Ba1 Bi4 In4 Sr1 (P-3m1, No. 164) by GGA-PBE => volume of the conventional unit cell (10 atoms) 385.1 Å³